DFT results

r2SCAN+rVV10 shifted to the HSE06 gap gives triclinic Rb4OsN3 [P-1] a calculated offset of the absorption onset above the band gap of 0.12 eV, a direct optical absorption coefficient α at λ = 589 nm of 2.2 per μm and an ideal PCE at 0.5 μm absorber thickness (direct transitions only) of 27.5 %.